DFT results

r²SCAN run on VNi2PdPt (P21/m) finished: ΔE_hull = 79 meV/atom, cohesive energy E_c = 4.99 eV atom⁻¹, N(E_F) = 0.71 per eV per atom, band value of the electronic specific heat coefficient = 8.35 mJ/(mol K²), crystal density = 12.15 g cm⁻³, formation energy per atom including spin-orbit coupling = -0.238 eV atom⁻¹
r²SCAN run on ZrTi2GaN (P4/mmm) finished: ΔE_hull = 112 meV/atom, cohesive energy E_c = 5.61 eV atom⁻¹, N(E_F) = 0.43 per eV per atom, band value of the electronic specific heat coefficient = 5.05 mJ/(mol K²), crystal density = 5.98 g cm⁻³
r²SCAN run on Y2GeP (Cmcm) finished: ΔE_hull = 8 meV/atom, cohesive energy E_c = 5.29 eV atom⁻¹, N(E_F) = 0.32 per eV per atom, band value of the electronic specific heat coefficient = 3.00 mJ/(mol K²), crystal density = 5.08 g cm⁻³
r²SCAN run on Ti3Rh2Au (P4/mmm) finished: ΔE_hull = 32 meV/atom, cohesive energy E_c = 5.40 eV atom⁻¹, N(E_F) = 0.77 per eV per atom, band value of the electronic specific heat coefficient = 10.86 mJ/(mol K²), crystal density = 9.74 g cm⁻³, formation energy per atom including spin-orbit coupling = -0.681 eV atom⁻¹
r²SCAN run on CoRh3As4 (Pm) finished: ΔE_hull = 57 meV/atom, cohesive energy E_c = 4.50 eV atom⁻¹, N(E_F) = 0.29 per eV per atom, band value of the electronic specific heat coefficient = 5.44 mJ/(mol K²), crystal density = 9.15 g cm⁻³
r²SCAN run on Au6Zn (R-3m) finished: ΔE_hull = 43 meV/atom, cohesive energy E_c = 3.19 eV atom⁻¹, N(E_F) = 0.28 per eV per atom, band value of the electronic specific heat coefficient = 4.55 mJ/(mol K²), crystal density = 17.27 g cm⁻³, formation energy per atom including spin-orbit coupling = -0.044 eV atom⁻¹
r²SCAN run on FeRh4Pt (P4/mmm) finished: ΔE_hull = 92 meV/atom, cohesive energy E_c = 5.40 eV atom⁻¹, N(E_F) = 1.06 per eV per atom, band value of the electronic specific heat coefficient = 15.00 mJ/(mol K²), crystal density = 13.31 g cm⁻³, formation energy per atom including spin-orbit coupling = -0.048 eV atom⁻¹
r²SCAN run on Cr3GeC (Cmcm) finished: ΔE_hull = 0.0 meV/atom, cohesive energy E_c = 4.43 eV atom⁻¹, N(E_F) = 0.45 per eV per atom, band value of the electronic specific heat coefficient = 5.30 mJ/(mol K²), crystal density = 6.77 g cm⁻³
r²SCAN run on Mo3Mn3N (Fd-3m) finished: ΔE_hull = 34 meV/atom, cohesive energy E_c = 4.66 eV atom⁻¹, N(E_F) = 0.40 per eV per atom, band value of the electronic specific heat coefficient = 6.65 mJ/(mol K²), crystal density = 8.65 g cm⁻³
r²SCAN run on BiPt2O4 (I41/a) finished: ΔE_hull = 0.0 meV/atom, cohesive energy E_c = 4.44 eV atom⁻¹, N(E_F) = 0.31 per eV per atom, band value of the electronic specific heat coefficient = 5.18 mJ/(mol K²), crystal density = 12.34 g cm⁻³, formation energy per atom including spin-orbit coupling = -0.804 eV atom⁻¹
r²SCAN run on CoNi2B (Cmcm) finished: ΔE_hull = 71 meV/atom, cohesive energy E_c = 5.20 eV atom⁻¹, N(E_F) = 0.68 per eV per atom, band value of the electronic specific heat coefficient = 6.40 mJ/(mol K²), crystal density = 8.40 g cm⁻³
r²SCAN run on Y2Au3Zn (Fmmm) finished: ΔE_hull = 36 meV/atom, cohesive energy E_c = 4.13 eV atom⁻¹, N(E_F) = 0.68 per eV per atom, band value of the electronic specific heat coefficient = 9.54 mJ/(mol K²), crystal density = 10.96 g cm⁻³, formation energy per atom including spin-orbit coupling = -0.829 eV atom⁻¹